Calculated properties

With DFT-HSE06, we obtain for PtNbSi2 (No. 129) (at the lattice parameters of NbNiSi2) a lowest zone-center optical phonon frequency (negative if imaginary) of 62.25 cm⁻¹. With DFT-r2SCAN, we obtain for LaBa3O4 (No. 139) a g(EF) of 0.23 per eV per atom. With DFT-r2SCAN, we obtain for TiCe3Na3S8 (No. 166) a Ce 5d contribution to N(EF) in states per eV per Ce atom of 0.034, a Ce 4f contribution to N(EF) in states per eV per Ce atom of 2.09, a Ti 3d contribution to N(EF) in states per eV per Ti atom of 0.41 and a S 3p contribution to N(EF) in states per eV per S atom of 0.011. Calculations on TlNa2KCl6 (No. 146) with DFT-HSE06 yield a theoretical energy gap of 3.8 eV. With DFT (LDA), we obtain for MoGeO2 (No. 166) (remark: doubtful: it includes the strain energy of another functional's geometry) a heat of formation of -1.6 eV/atom. With r2SCAN+rVV10, we obtain for CdFrP (No. 129) an energy above the ground-state hull of 0.0 meV atom⁻¹, a mass density of 6.66 g/cc and a SOC-corrected formation energy of -0.450 eV/atom. Calculations on IrSb2 (No. 225) with RPA@r2SCAN yield a heat of formation of -0.2 eV/atom. With HSEsol, we obtain for 27R-silicon carbide a theoretical Eg (direct) of 4.157 eV. Measurements on SiC (3C, F-43m) find a smallest direct gap of 6.0 eV (298 K). Calculations on AlZr6S2 (No. 58) with DFT-r2SCAN yield a ⟨q_Bader⟩(Zr) of 0.80 e, a ⟨q_Bader⟩(Al) of -1.49 e and a ⟨q_Bader⟩(S) of -1.65 e. With mTASK, we obtain for Al2PN (No. 38) a lowest photon energy hν with α ≥ 10 μm⁻¹ of 3.602 eV, a spectral reflectance at 589 nm of 20.84 %, a n(589 nm) of 2.659, a k (589 nm) of 0.217, a n(193 nm) of 3.064 and a k (193 nm) of 1.640. Calculations on AlAuY (No. 187) with DFT-r2SCAN yield a ⟨q_Bader⟩(Y) of 1.72 e, a ⟨q_Bader⟩(Au) of -2.55 e and a ⟨q_Bader⟩(Al) of 0.83 e. With DFT-r2SCAN, we obtain for Al3Ir2 (No. 164) an interband part of Im ε(ω) at a photon energy of 3 eV of 8.0 and an interband part of Im ε(ω) at a photon energy of 5 eV of 6.8. With r2SCAN + SOC, we obtain for SnInCuS4 (No. 74) (remark: The undoped crystal's own electrons and holes change the coefficient by 10 μV/K or more up to 10¹⁸ per cm³ at 600 K and up to 10¹⁹ at 900 K, and the second set's often at heavier doping and lower temperature too. Those values, of which some even have their sign reversed, hang on the gap, and on giving electrons and holes the same relaxation time. r2SCAN usually makes a gap too narrow. HSE06 gives these bands a gap of 1.32 eV) an intrinsic thermopower at 600 K of -307 μV K⁻¹ and an intrinsic thermopower at 900 K of -252 μV K⁻¹. Calculations on In2NiBiO6 (No. 146) with r2SCAN+U yield a V/N of 13 Å³ per atom. Calculations on Pb on Bi's site in Bi12SnO20 (I23) with r2SCAN with HSE06 band edges yield a charge-state transition level (+1/-1) referenced to the VBM of 1.02 eV and a charge-state transition level (+1/-1) under the CBM of 2.49 eV. With r2SCAN+rVV10 shifted to the HSE06 gap, we obtain for Tl2Cr2GeSe6 (C2/m) a theoretical blueshift of the absorption onset from the bandgap of 0.43 eV, a direct absorption onset at α = 10 μm⁻¹ of 1.59 eV, a direct absorption coefficient at 589 nm of 19 per μm and an ideal solar cell efficiency for a 0.5 μm thick absorber with direct absorption only of 11.1 %. Calculations on Ga2Co3Mg (No. 123) with DFT-r2SCAN yield a bare Drude plasma energy of 3.42 eV, a lowest-energy plasmon of 17.23 eV, a solar absorptance of an opaque sample of 46 %, a luminous transmittance T_lum for a 10 nm thin film of 26 % and an average interband contribution to Im(ε) in the 800–2500 nm range of 27. With r2SCAN+rVV10 shifted to the HSE06 gap, we obtain for PON3F2 (No. 2) a direct absorption onset at α = 1 μm⁻¹ of 6.48 eV, a theoretical blueshift of the absorption onset from the bandgap of 0.10 eV, a direct absorption onset at α = 10 μm⁻¹ of 6.56 eV, a direct absorption coefficient at 589 nm of 0.00 per μm and an ideal solar cell efficiency for a 0.5 μm thick absorber with direct absorption only of 0.0 %. With r2SCAN+rVV10, we obtain for glassy 59SiO2-15.6B2O3-25.4CaO (mol%) (remark: a learned potential made the glass) a specific heat capacity in the harmonic approximation at 100 K of 0.299 J/g·K, a specific heat capacity in the harmonic approximation at 150 K of 0.452 J/g·K, a specific heat capacity in the harmonic approximation at 200 K of 0.576 J/g·K, a specific heat capacity in the harmonic approximation at 250 K of 0.679 J/g·K, a specific heat capacity in the harmonic approximation at 300 K of 0.765 J/g·K and a specific heat capacity in the harmonic approximation at 400 K of 0.897 J/g·K. Calculations on V4SiSnC2 (No. 187) with DFT-PBEsol yield a lowest zone-center optical phonon frequency (negative if imaginary) of 91.71 cm⁻¹. Calculations on glassy Ta60Si40 with DFT-r2SCAN (remark: a learned potential made the glass) yield a ρ of 12.2 g/cc. With vdW-DF2, we obtain for Ag3Na3Sb2 (No. 166) (+1% uniaxial strain parallel to [0001]) a strain-induced change in total energy of 0.203 meV atom⁻¹ and a tension-positive uniaxial stress of 0.271 GPa. Calculations on PuSe2I2 (No. 2) with r2SCAN+rVV10 shifted to the HSE06 gap yield a theoretical blueshift of the absorption onset from the bandgap of 0.12 eV, a direct absorption onset at α = 10 μm⁻¹ of 1.21 eV, a direct absorption coefficient at 589 nm of 13 per μm and an ideal solar cell efficiency for a 0.5 μm thick absorber with direct absorption only of 25.7 %. Calculations on CaSbTe2 (No. 123) with r2SCAN+rVV10 yield a theoretical energy gap of 0.0 eV. Calculations on the ZnNO2F3 (14-50) surface (No. 176) with r2SCAN+rVV10 (remark: perhaps lowered by a distortion) yield a surface energy of 0.3 J m-2. With DFT-r2SCAN, we obtain for the SnRu2Mg2 (1 0 0) surface (No. 127) (t_film = 6.6 Å) a surface energy of 1.5 J m-2. With DFT-r2SCAN, we obtain for the (10-11) surface of AlB2-type ZrB2 (P6/mmm) (ending in B over Zr) a tensile surface stress τ averaged over in-plane directions of 2.8 N/m. With r2SCAN+U, we obtain for MnLa2CaO6 (No. 148) a modulus of rigidity of 54.3 GPa, a Young modulus of 144 GPa, a Poisson ratio (ν) of 0.33, a mass density of 5.97 g/cc, a bulk modulus B of 138 GPa and a universal anisotropy factor AU of 2.0. With r2SCAN+rVV10, we obtain for Bi5Ga2Sr4 (No. 10) a density of states at the Fermi level with spin-orbit coupling of 0.37 per eV per atom. Calculations on Pt2Bi5 (C2/c) with r2SCAN+rVV10 yield a ⟨q_Bader⟩(Pt) of -0.89 e and a ⟨q_Bader⟩(Bi) of 0.36 e. With r2SCAN+U, we obtain for Pu2InBr6 (No. 162) a magnetic moment of 1.2 μB/atom. With r2SCAN with HSE06 band edges, we obtain for N replacing O in Sn3TiO8 (No. 71) (lattice site 4h, frac. coords 0 0.2 0.5, in the growth limit where the defect forms most readily) a formation energy E_f of the defect with charge +2 for a Fermi level at the top of the valence band of 1.37 eV, a formation energy E_f of the defect with charge 0 for a Fermi level at the top of the valence band of 2.73 eV and a formation energy E_f of the defect with charge -1 for a Fermi level at the top of the valence band of 5.03 eV.